Computed values

- LaBiO4 (C2/c, #15), Cl at the O position, 8f site at (0.16, 0.29, 0.66), in equilibrium with the host's decomposition products: r2SCAN with HSE06 band edges (remark: further charges may be stable) defect formation energy E^f for a mid-gap Fermi level 1.69 eV
- YPt2Zn3 (P6/mmm, #191): r²SCAN compression modulus 137 GPa
- Y2ON (R-3m, #166): r²SCAN formation enthalpy -2.6 eV atom⁻¹
- SmIrPt (Imma, #74), keeping the LaIrPt lattice: HSE calculated VBM–CBM gap 0.0 eV
- Ca4IrO6 (R-3c, #167): r²SCAN formation enthalpy -2.6 eV atom⁻¹
- ordered Al0.5InGa0.5SSe2 (P1, #1): GGA-PBEsol (remark: doubtful) mean electronic dielectric constant ε∞ 7.155, directionally averaged long-wavelength refractive index 2.675
- Ba3GaSb2O9 (P-3m1, #164): r²SCAN ε1 at 633 nm 1.1, imaginary part of the dielectric function at 633 nm 0.99
- Ni14GaSi (P4/mmm, #123): r²SCAN Ni 3d partial density of states at the Fermi level per eV per Ni atom 1.22, Ga 4s partial density of states at the Fermi level per eV per Ga atom 0.063, Ga 4p partial density of states at the Fermi level per eV per Ga atom 0.18, Si 3p partial density of states at the Fermi level per eV per Si atom 0.25
- Sc6PdSn2 (P-62m, #189): r²SCAN Js 0.23 T, spin polarisation P(EF) 51 %
- LaHPo (P-6m2), H vacancy: r2SCAN with HSE06 band edges ZPL position for hole capture by a center of charge 0 1.61 eV, Franck–Condon relaxation energy on hole trapping by the 0 charge state 0.15 eV, mean phonon energy ħω for hole capture at q = 0 28 meV, lower limit on the Huang–Rhys factor for hole capture by a center of charge 0 5.5, ΔEb (classical, nonradiative hole capture, q = 0) 3.44 eV, photoluminescence peak energy for radiative recombination of a valence-band hole with the defect in charge state 0 1.46 eV
- CaNiGa (Pnma): r²SCAN electron occupation of the 3d subshell per nickel atom 9.0, centre of gravity of the occupied Ni 3d states with respect to the Fermi energy -1.64 eV, electron occupation of the 4s subshell per gallium atom 1.5, centre of gravity of the occupied Ga 4s states with respect to the Fermi energy -6.38 eV, electron occupation of the 4p subshell per gallium atom 2.8, centre of gravity of the occupied Ga 4p states with respect to the Fermi energy -2.20 eV
- BaCuSF (P4/nmm, #129), Mn at the Cu position: r2SCAN with HSE06 band edges (+1/0) level relative to the valence band maximum 2.16 eV, (+1/0) level's depth below the conduction band minimum 0.61 eV, (0/-1) level relative to the valence band maximum 2.44 eV
- Ba2InGaO5 (Imma, #74), Sn at the In position, at the allowed chemical potentials that minimize its formation energy: r2SCAN with HSE06 band edges formation energy (charge +1, Fermi level at VBM) -1.92 eV, formation energy (charge 0, Fermi level at VBM) 0.97 eV, formation energy (charge -1, Fermi level at VBM) 4.58 eV
- hexagonal Hg2NBr: r2SCAN+rVV10 ab-plane effective electron mass 0.31 mₑ, electron effective mass along [001] 0.27 mₑ
- RbCr(CO3)2 (R-3, #148): r2SCAN+U shifted to the HSE06 gap static index of refraction (electronic only) 1.70, electronic contribution to the dielectric constant 2.90, index of refraction n for 589 nm light 1.73, birefringence in the long-wavelength limit 0.211, birefringence (λ = 589 nm) 0.229, Abbe no. 35
- CoRuZnSn (F-43m, #216): r²SCAN electron occupation of the 5s subshell per tin atom 1.3, centre of gravity of the occupied Sn 5s states with respect to the Fermi energy -8.70 eV, electron occupation of the 5p subshell per tin atom 3.0, centre of gravity of the occupied Sn 5p states with respect to the Fermi energy -4.29 eV